Q: What does r2SCAN+rVV10 give for SmGaSb2 (C2221)?
A: The conventional cell volume is 414.9 Å³ and the number of formula units Z is 4.

Q: What does MACE-MPA-0 (machine-learned potential) give for GaInP2 (Pm, No. 6)?
A: The unit-cell volume is 380.7 Å³, the number of atoms in the cell is 16 and the volume per atom is 23.79 Å³.

Q: What does DFT (r2SCAN) give for PbSn3 (P-4m2)?
A: The volume of the conventional unit cell (4 atoms) is 148.0 Å³ and the volume per atom is 36.99 Å³.

Task: estimate the DFT (r2SCAN) result for MoNi9As2 (P4/mmm).
Answer: volume of the conventional unit cell (12 atoms) 136.9 Å³ and volume per atom 11.40 Å³